crystal	symmetry	method	remark	bulk-to-shear modulus ratio	longitudinal wave velocity [km/s]	transverse sound velocity [km/s]	vm [km/s]	T_Debye [K]	minimum lattice contribution to the thermal conductivity [W/(m·K)]
YScRuIn	P4mm	r2SCAN	metallic, and in good metals electrons carry most of the heat	2.01	4.69	2.57	2.86	308	0.71